Compound, Space group, Functional, Result
Li2CdPb, No. 225, DFT (PBEsol), conventional cell volume (16 atoms) 305.6 Å³
Pd8As, Cmmm, DFT (r2SCAN), unit cell volume 278.3 Å³; number of formula units Z 2
SrGaAlS4, No. 125, hybrid DFT (HSE06), volume of the conventional unit cell (14 atoms) 334.3 Å³
TiNbCN, No. 12, DFT (r2SCAN), conventional cell volume 167.1 Å³; number of atoms in the cell 16; volume per atom 10.44 Å³
LuYAc2S6, P21/c, DFT (r2SCAN), cell volume V (20 atoms) 520.2 Å³; volume per atom 26.01 Å³
CoAgSb2, No. 164, SevenNet-0 (machine-learned potential), volume of the conventional unit cell (4 atoms) 83.20 Å³
Hf2TiWNi2Si6, Cm, DFT (r2SCAN), unit cell volume 354.6 Å³; number of atoms in the cell 24
CuCoP, No. 216, rev-vdW-DF2, unit-cell volume (12 atoms) 148.0 Å³; volume per atom 12.33 Å³
Cd2SnZn2Te5, No. 44, MACE-MPA-0 (machine-learned potential), unit cell volume 718.3 Å³; number of formula units Z 2
SiGe, No. 15, GFN1-xTB (tight binding), conventional cell volume 369.6 Å³; number of formula units Z 8
Ga5N3S3, No. 25, r²SCAN+rVV10, unit cell volume (Z = 1) 163.8 Å³
Ca3SnI2, No. 164, r²SCAN+rVV10, cell volume V 219.7 Å³; number of formula units Z 1; volume per atom 36.61 Å³
ScAlSi, No. 63, DFT (r2SCAN), volume of the unit cell (12 atoms) 205.9 Å³
Ga2BAs3, No. 119, PET-MAD-S 1.6+D3(BJ) (machine-learned potential), unit cell volume (Z = 2) 230.1 Å³; volume per atom 19.17 Å³
MgPdF6, R-3, DFT (r2SCAN), "unit cell volume (hexagonal axes, Z = 3) 287.5 Å³"
Li3Pt, No. 225, PET-MAD-S 1.6 (machine-learned potential), unit-cell volume 218.9 Å³; number of formula units Z 4